r²SCAN run on Sc2TiPt6Al3 (#139) finished: cell volume (24 atoms) = 378.2 Å³, volume per atom = 15.76 Å³
r²SCAN run on α-GdB3O6 finished: cell volume V = 392.0 Å³, number of formula units Z = 4
r²SCAN run on Sc4IrSb (#11) finished: volume of the conventional unit cell = 256.3 Å³, number of formula units Z = 2, volume per atom = 21.36 Å³
r2SCAN+rVV10 run on Nb2CSe2 (#166) finished: unit cell volume (hexagonal axes) = 262.0 Å³, number of formula units Z = 3
r2SCAN+U run on FeCO3 (#15) finished: unit-cell volume (Z = 4) = 195.8 Å³
r2SCAN+rVV10 run on KTl2InCl4 (#139) finished: volume of the unit cell (16 atoms) = 430.1 Å³
BLYP run on SrO2 (#139) finished: unit cell volume = 90.06 Å³, number of formula units Z = 2, volume per atom = 15.01 Å³
PET-MAD-S 1.6 (machine-learned potential) run on NaSb (P4/mmm) finished: unit cell volume (Z = 1) = 51.45 Å³
PBEsol run on AuCuCd4Sn4 (C2) finished: conventional cell volume (Z = 2) = 456.2 Å³
PET-MAD-S 1.6 (machine-learned potential) run on Rh2ZnGe (P4/mmm) finished: unit cell volume (4 atoms) = 54.25 Å³
r²SCAN run on CuCl (#205) finished: unit cell volume (Z = 8) = 276.3 Å³, volume per atom = 17.27 Å³
r²SCAN run on CaPd3Si2 (#12) finished: cell volume V (36 atoms) = 604.4 Å³, volume per atom = 16.79 Å³
LDA run on ordered Mg0.25Zn0.75O (#6) finished: unit cell volume (8 atoms) = 92.68 Å³
r²SCAN run on HgCd (#191) finished: cell volume V = 50.30 Å³, number of formula units Z = 1
r²SCAN run on Th3Sc (#221) finished: unit cell volume (4 atoms) = 122.8 Å³
PBEsol run on MgTi2C (#160) finished: unit cell volume (hexagonal axes, Z = 3) = 181.7 Å³
r²SCAN run on Hf4InGe (#65) finished: cell volume = 246.4 Å³, number of formula units Z = 2
PET-OMat-S (machine-learned potential) run on CaCu5 (#191) finished: unit-cell volume (Z = 1) = 90.80 Å³
rev-vdW-DF2 run on Bi2SSeCl2 (#8) finished: unit cell volume (Z = 2) = 346.5 Å³, volume per atom = 28.87 Å³
PBE run on NiRu (#123) finished: unit-cell volume (2 atoms) = 24.91 Å³
r²SCAN run on CoAl2Ga2 (#12) finished: unit cell volume = 300.9 Å³, number of formula units Z = 4
r²SCAN run on CsSiCl3 (R3m) finished: unit-cell volume (hexagonal axes) = 495.5 Å³, number of atoms in the cell = 15
PET-OMat-S (machine-learned potential) run on MgZr5Zn4 (#123) finished: unit cell volume = 192.8 Å³, number of formula units Z = 1, volume per atom = 19.28 Å³
SCAN+rVV10 run on NiSe (#225) finished: cell volume (8 atoms) = 119.3 Å³
r2SCAN+rVV10 run on Mg4LaAg (#123) finished: unit-cell volume = 139.4 Å³, number of formula units Z = 1
r²SCAN run on PtCoO2 (#166) finished: volume of the unit cell (hexagonal axes, Z = 3) = 122.8 Å³
r²SCAN run on BiCu2F8 (I422) finished: cell volume V (Z = 2) = 304.0 Å³
SevenNet-l3i5 (machine-learned potential) run on NiPt (R-3m) finished: cell volume (hexagonal axes) = 171.9 Å³, number of formula units Z = 6
HISS run on ScIrCo4 (F-43m) finished: unit cell volume (Z = 4) = 326.8 Å³
r²SCAN run on Ag7Al (#2) finished: unit cell volume (8 atoms) = 135.9 Å³
r2SCAN-L run on beta-Ge3N4 (P63/m) finished: unit-cell volume = 174.2 Å³, number of atoms in the cell = 14, volume per atom = 12.44 Å³
r²SCAN run on Cs2BiF6 (#225) finished: unit cell volume (Z = 4) = 800.2 Å³